Computed values

Crystal, Space group, Theory, Result
InAuO, Cmme, LAK, cell volume (12 atoms) 267.1 Å³; volume per atom 22.26 Å³
SrMnAsBi, I4/mmm, PET-OMat-S (machine-learned potential), unit-cell volume 433.4 Å³; number of formula units Z 4; volume per atom 27.08 Å³
TaW3Mo4, Pmmm, PBEsol, unit-cell volume (Z = 1) 125.6 Å³
CoNiSi, F-43m, PBEsol, volume of the unit cell 149.4 Å³; number of formula units Z 4; volume per atom 12.45 Å³
FeCoPt6, P4mm, SevenNet-l3i5 (machine-learned potential), unit cell volume (8 atoms) 116.6 Å³
Mg4SSe2Te, Pmm2, PBEsol, unit cell volume 214.4 Å³; number of formula units Z 1; volume per atom 26.80 Å³
CdTe, P6_3/mmc, BLYP, volume of the conventional unit cell 122.4 Å³; number of formula units Z 2
KZn4TlSb4, Pmc2_1, r²SCAN, volume of the unit cell 542.4 Å³; number of atoms in the cell 20; volume per atom 27.12 Å³
TiPtSi, F-43m, CHGNet 0.3.0 (machine-learned potential), cell volume V 204.4 Å³; number of atoms in the cell 12
IrAl4Si, I4/mcm, r²SCAN, conventional cell volume 385.9 Å³; number of atoms in the cell 24; volume per atom 16.08 Å³
CaSn2S3, I4/mmm, PET-OMAD-S (machine-learned potential), conventional cell volume (12 atoms) 280.7 Å³
Al2B4N5P, R3, LDA, "volume of the unit cell (hexagonal axes, Z = 3) 309.6 Å³"
AgPbSnSbTe4, Pmmm, r²SCAN, unit cell volume 246.8 Å³; number of atoms in the cell 8; volume per atom 30.85 Å³
Pd2O3, Cmce, r²SCAN, unit-cell volume (Z = 16) 880.0 Å³; volume per atom 11.00 Å³
ZrSn3S4Te4, C2, PBEsol, volume of the unit cell (24 atoms) 653.1 Å³; volume per atom 27.21 Å³
VPd3, R-3m, PBEsol, "unit-cell volume (hexagonal axes, Z = 3) 169.6 Å³"